crystalline Re on amorphous HfSiO4 with 4.5 O/nm² between them was studied in DFT (r2SCAN) (remark: a learned potential made the glass; this method failed its lab check), where its EWF equals 4.932 eV.